Computed values

At the r2SCAN+rVV10 level, GeHgSe<sub>2</sub> (R3m) shows a volume of the conventional unit cell (hexagonal axes, Z = 3) of 316.7 Å³.
At the r2SCAN meta-GGA level, Cu<sub>3</sub>Mn<sub>4</sub>As<sub>4</sub> (Pm) shows a unit cell volume of 174.8 Å³ and a number of atoms in the cell of 11.
According to HSE06 hybrid DFT, Au<sub>2</sub>CaGeS<sub>2</sub>Se<sub>2</sub> (P2<sub>1</sub>2<sub>1</sub>2) has a cell volume V of 413.4 Å³, a number of formula units Z of 2 and a volume per atom of 25.84 Å³.
At the DFT (PBEsol) level, WP<sub>2</sub> (C2/m) shows a cell volume V of 173.5 Å³ and a number of formula units Z of 4.
According to r2SCAN+rVV10, Fr2MoO2S2 (C2/c) has a unit cell volume of 810.6 Å³ and a number of formula units Z of 4.
At the vdW-DF3-opt2 level, BaSb<sub>4</sub>O<sub>6</sub> (P4/mmm) shows a cell volume V (11 atoms) of 179.5 Å³.
At the r2SCAN meta-GGA level, Sc3Al5N8 (Pm) shows a unit-cell volume of 188.4 Å³, a number of formula units Z of 1 and a volume per atom of 11.77 Å³.
According to r2SCAN meta-GGA, NbHf<sub>2</sub>Ge<sub>6</sub> (C222) has a unit cell volume (Z = 2) of 307.1 Å³.
According to DFT (PBE), TaTiFeO<sub>6</sub> (P4<sub>2</sub>nm) has a cell volume (18 atoms) of 200.5 Å³.
At the HSE06 hybrid DFT level, quaternary Heusler MnCoNiSn (F-43m) shows a volume of the conventional unit cell (Z = 4) of 225.6 Å³ and a volume per atom of 14.10 Å³.
According to rev-vdW-DF2, Cu<sub>3</sub>GeO<sub>4</sub> (Cm) has a unit cell volume (16 atoms) of 179.6 Å³ and a volume per atom of 11.23 Å³.
At the r2SCAN meta-GGA level, GaPd<sub>6</sub>Ba<sub>2</sub>P (R-3m) shows a unit cell volume (hexagonal axes) of 633.6 Å³ and a number of atoms in the cell of 30.
At the r2SCAN meta-GGA level, AlBaF<sub>5</sub> (Cmcm) shows a unit cell volume (Z = 4) of 409.4 Å³.
At the r2SCAN meta-GGA level, Ba2La3Ti3NbO15 (P3c1) shows a unit cell volume of 636.0 Å³ and a number of formula units Z of 2.
According to revPBE+D3, zinc-blende AlP (F-43m) has a unit cell volume (Z = 4) of 163.6 Å³.
At the HSEsol level, Ru<sub>2</sub>SrGe<sub>2</sub> (I4/mmm) shows a cell volume of 186.3 Å³ and a number of atoms in the cell of 10.
According to optB88-vdW, NaPdPS4 (I4/mcm) has a unit cell volume (Z = 4) of 659.7 Å³.
According to r2SCAN+rVV10, Cd<sub>2</sub>P<sub>2</sub>Se<sub>6</sub> (R-3) has a unit cell volume (hexagonal axes) of 744.3 Å³ and a number of atoms in the cell of 30.
At the HSEsol level, NH4Cl (P-43m) shows a conventional cell volume (6 atoms) of 54.48 Å³.
According to HSE12s, AlIr<sub>2</sub>HfCa (I-4m2) has a cell volume V (10 atoms) of 199.4 Å³.
At the r2SCAN meta-GGA level, BiTi (P4/nmm) shows a volume of the unit cell (Z = 2) of 100.8 Å³.
At the r2SCAN meta-GGA level, RhIn2 (P4/mmm) shows a cell volume V of 63.59 Å³, a number of formula units Z of 1 and a volume per atom of 21.20 Å³.
According to r2SCAN+rVV10, ZrMoSi2 (Pmc21) has a volume of the conventional unit cell (8 atoms) of 125.6 Å³.
According to r2SCAN meta-GGA, Al<sub>2</sub>MgSiN<sub>4</sub> (I-42m) has a volume of the unit cell (16 atoms) of 167.8 Å³.
At the PET-OMAD-S (machine-learned potential) level, Sn<sub>2</sub>S<sub>3</sub>Se (R-3m) shows a unit cell volume (hexagonal axes) of 851.9 Å³ and a number of formula units Z of 6.
According to r2SCAN+rVV10, AuCd<sub>2</sub>TlTe<sub>3</sub> (P6<sub>3</sub>/mmc) has a cell volume V (Z = 2) of 450.8 Å³.
At the DFT-LDA level, K3H3BrCl2I3 (P1) shows a unit cell volume of 394.0 Å³, a number of formula units Z of 1 and a volume per atom of 32.83 Å³.
According to r2SCAN meta-GGA, Hf2V2CN2 (Imm2) has a volume of the conventional unit cell (Z = 2) of 164.4 Å³ and a volume per atom of 11.74 Å³.
According to PET-OMat-S+D3(BJ) (machine-learned potential), TlRhNbLi (F-43m) has a unit-cell volume (Z = 4) of 252.9 Å³ and a volume per atom of 15.80 Å³.
According to optB88-vdW, NbPt3 (P21/m) has a unit cell volume of 256.0 Å³ and a number of formula units Z of 4.
At the r2SCAN meta-GGA level, Sb<sub>2</sub>Se<sub>3</sub> (R-3c) shows a unit cell volume (hexagonal axes, Z = 6) of 934.1 Å³.
According to rev-vdW-DF2, Ge<sub>2</sub>Ga<sub>2</sub>Te<sub>5</sub> (R3m) has a unit-cell volume (hexagonal axes) of 738.3 Å³ and a number of formula units Z of 3.